| Formula | Space group | Functional | Total magnetic moment [μB per formula unit] |
|---|---|---|---|
| monoclinic Ba8InGa2 | C2/m, monoclinic | DFT (r2SCAN) | 1.01 |
| orthorhombic AgCu3I4 | Pnma, orthorhombic | HSE06+D3 | 0.00 |